[DFT (r2SCAN)] Y3ScS4 in Pm-3m: unit-cell volume = 163.0 Å³, number of formula units Z = 1, volume per atom = 20.37 Å³
[PET-OMat-S (machine-learned potential)] B1 indium(III) nitride: unit-cell volume (8 atoms) = 104.8 Å³
[DFT (r2SCAN)] La2Y3 in R-3m, no. 166: unit-cell volume (hexagonal axes) = 526.5 Å³, number of formula units Z = 3, volume per atom = 35.10 Å³
[DFT (PBE)] In in I4/mmm: unit-cell volume (2 atoms) = 55.57 Å³
[SCAN] In5P3Sb2 in I-4m2, no. 119: unit-cell volume = 578.9 Å³, number of atoms in the cell = 20, volume per atom = 28.95 Å³
[hybrid DFT (HSE06)] ZnGa2GeN4 in I-42m, no. 121: unit-cell volume (Z = 2) = 181.6 Å³
[optB86b-vdW] δ-hafnium mononitride: unit-cell volume (8 atoms) = 92.09 Å³
[DFT (r2SCAN)] Cs2AcU3O12 in R-3m, no. 166: unit-cell volume (hexagonal axes, 54 atoms) = 1051 Å³
[DFT (PBEsol)] CaCuIn2 in Cmcm: unit-cell volume = 344.3 Å³, number of atoms in the cell = 16, volume per atom = 21.52 Å³
[HSE12] vanadium digermanide (VGe2) in P6222, no. 180: unit-cell volume = 126.3 Å³, number of formula units Z = 3
[DFT (r2SCAN)] GeSi in P-3m1, no. 164: unit-cell volume = 85.52 Å³, number of formula units Z = 2
[DFT (PBE)] Ti2PtCu in P4/mmm: unit-cell volume = 61.13 Å³, number of atoms in the cell = 4